Computed values

Formula	Space group	Theory	Result
Nb4ZrC2N3	P-6m2	DFT-PBEsol	unit cell volume (10 atoms) 112.0 Å³; volume per atom 11.20 Å³
bcc Na	-	DFT-r2SCAN	unit cell volume 75.50 Å³; number of atoms in the cell 2; volume per atom 37.75 Å³
Tl3NbS4	I-43m	DFT-r2SCAN	unit cell volume 462.1 Å³; number of formula units Z 2; volume per atom 28.88 Å³
BiSb3SeTe5	Pm	DFT (LDA)	unit cell volume 309.2 Å³; number of formula units Z 1; volume per atom 30.92 Å³
PdP2	C2/c	PET-OMat-S (machine-learned potential)	unit cell volume (Z = 4) 205.7 Å³
MgScPtCu	F-43m	DFT-HSE06	unit cell volume 265.0 Å³; number of atoms in the cell 16; volume per atom 16.56 Å³
Zr2TiN4	Pnma	DFT-r2SCAN	unit cell volume (Z = 4) 325.6 Å³
PtNi4Cu4	I4/mmm	DFT-PBEsol	unit cell volume 203.4 Å³; number of formula units Z 2